Computed values

compound, space group, theory, result
CoFeAlO₄, "P4₁, #76", r2SCAN+U, avg. Bader vol. (Co) 8.6 Å³; avg. Bader vol. (Fe) 7.3 Å³; avg. Bader vol. (Al) 3.7 Å³; avg. Bader vol. (O) 12.7 Å³
Sr₃CaH₄Br₄, "P4mm, #99", HSE06, calculated band gap E_g 4.82 eV